Calculated properties

At the vdW-DF level, Ni3Ag7 (C2/m) (remark: doubtful: the average over energy may be far from the value at the Fermi level itself, and can even change the other way) shows a density of electronic states g(E) within roughly 0.2 eV on either side of the Fermi level of 0.684 states/eV per atom.

According to GGA-PBEsol, Pt₂NiCu₃ (No. 12) has a density of electronic states g(E) within roughly 0.2 eV on either side of the Fermi level of 0.601 states/eV per atom, a G_Hill of 80.81 GPa, a VRH Young's modulus of 215.9 GPa, a Poisson's ratio (Hill) of 0.336, a longitudinal sound velocity vl (polycrystalline) of 4.816 km s⁻¹ and a shear sound speed (polycrystalline) of 2.393 km s⁻¹.

According to rVV10, Hf₂ZrRuN₄ (No. 99) has a density of electronic states g(E) within roughly 0.2 eV on either side of the Fermi level of 0.385 states/eV per atom.

According to OFR2, VNi₇ (No. 225) has a density of electronic states g(E) within roughly 0.2 eV on either side of the Fermi level of 1.172 states/eV per atom, a spin polarization P close to the Fermi level of -47.61 % and a maximum local spin moment of 0.761 μB.

According to BEEF-vdW, TiPtAl₂ (No. 11) has a density of electronic states g(E) within roughly 0.2 eV on either side of the Fermi level of 0.548 states/eV per atom.

At the r2SCAN+D3(BJ)-ATM level, Ti₆Al₂N (No. 164) shows a density of electronic states g(E) within roughly 0.2 eV on either side of the Fermi level of 0.946 states/eV per atom.

At the HSE level, Hf₂Zr₂CN₃ (No. 164) shows a density of electronic states g(E) within roughly 0.2 eV on either side of the Fermi level of 0.207 states/eV per atom, a G_Hill of 167.1 GPa, a VRH Young's modulus of 413.2 GPa, an elastic tensor component C11 of 527.3 GPa, an elastic tensor component C12 of 156.4 GPa and an elastic tensor component C13 of 95.91 GPa.

At the r²SCAN level, the (100) facet of YMnSiN (No. 129) (film thickness 7.2 Å) shows a density of electronic states g(E) within roughly 0.2 eV on either side of the Fermi level of 0.303 states/eV per atom, a spin polarization P close to the Fermi level of -3.46 % and a maximum local spin moment of 3.156 μB.

At the r²SCAN level, BaCrNiAs₂ (No. 119) ((100) plane strained biaxially by +2.4%) (remark: doubtful) shows a density of electronic states g(E) within roughly 0.2 eV on either side of the Fermi level of 0.362 states/eV per atom, a spin polarization P close to the Fermi level of 95.19 %, a maximum local spin moment of 2.937 μB, a total energy per atom referenced to zero strain of 10.08 meV/atom and a mean in-plane normal stress in the tension-positive convention of 3.066 GPa.

According to AM05, Mn₂CoIn (No. 216) (remark: not the ground state) has a density of electronic states g(E) within roughly 0.2 eV on either side of the Fermi level of 0.896 states/eV per atom, a ⟨vF⟩ of 2.622 10⁵ m/s, a spin polarization P close to the Fermi level of -41.61 % and a maximum local spin moment of 3.309 μB.

According to DFT-LDA, TiMn₂Ga (No. 225) has a density of electronic states g(E) within roughly 0.2 eV on either side of the Fermi level of 0.633 states/eV per atom, a ⟨vF⟩ of 1.984 10⁵ m/s, a spin polarization P close to the Fermi level of -79.58 % and a maximum local spin moment of 1.580 μB.

According to GGA-PBEsol, the (110) facet of HfTi₄C₅ (No. 87) (film thickness 9.8 Å) has a density of electronic states g(E) within roughly 0.2 eV on either side of the Fermi level of 0.166 states/eV per atom.

According to GGA-PBEsol, Ti₆InSn (No. 187) has a density of electronic states g(E) within roughly 0.2 eV on either side of the Fermi level of 0.909 states/eV per atom, a G_Hill of 32.64 GPa, a VRH Young's modulus of 89.92 GPa, an elastic tensor component C11 of 164.3 GPa, an elastic tensor component C12 of 121.0 GPa and an elastic tensor component C13 of 74.35 GPa.

According to r²SCAN, the (110) facet of RuPt₃ (No. 123) (film thickness 5.8 Å) (remark: doubtful) has a density of electronic states g(E) within roughly 0.2 eV on either side of the Fermi level of 1.160 states/eV per atom.

According to GGA-PBEsol, Tl2AlGaS4 (I-42m) has a density of electronic states g(E) within roughly 0.2 eV on either side of the Fermi level of 0.113 states/eV per atom.

At the HSE level, W₃V (No. 63) shows a density of electronic states g(E) within roughly 0.2 eV on either side of the Fermi level of 0.318 states/eV per atom.